Simulation summary

Q: What does DFT-PBEsol give for BaCaSi (space group Pnma, no. 62)?
A: The unit cell volume (Z = 4) is 380.3 Å³.

Task: estimate the DFT (r2SCAN) result for TiRh2Al3 (space group P4/mmm).
Answer: unit cell volume 85.32 Å³ and number of atoms in the cell 6

Q: What does DFT-PBEsol give for La3O4Br (space group P4/mmm, no. 123)?
A: The unit cell volume is 155.0 Å³ and the number of atoms in the cell is 8.

Q: What does DFT-PBE give for Ca2N (space group R-3m, no. 166)?
A: The unit cell volume (hexagonal axes, Z = 3) is 213.3 Å³ and the volume per atom is 23.70 Å³.

Q: What does DFT (r2SCAN) give for KBiSCl2 (space group P2_1/m, no. 11)?
A: The unit cell volume is 303.8 Å³ and the number of atoms in the cell is 10.

Q: What does DFT (r2SCAN) give for Y3Cu4Zn2 (space group C2/m, no. 12)?
A: The unit cell volume is 338.4 Å³ and the number of atoms in the cell is 18.

Task: estimate the PET-OMat-S (machine-learned potential) result for BaAu3Ga2 (space group P6/mmm).
Answer: unit cell volume 135.1 Å³ and number of formula units Z 1

Q: What does PBE+D3(BJ) give for ordered MoSSe0.5Te0.5 (space group P3m1, no. 156)?
A: The unit cell volume is 116.4 Å³, the number of atoms in the cell is 6 and the volume per atom is 19.39 Å³.